Simulation summary

(100) As8 Ga1 O32 Sc7 surface (space group #115) by r²SCAN -> surface energy per unit area 0.7 J/m²
(12-32) As1 Cs3 Te3 surface (space group #160) by r2SCAN+rVV10 -> surface energy per unit area 0.3 J/m²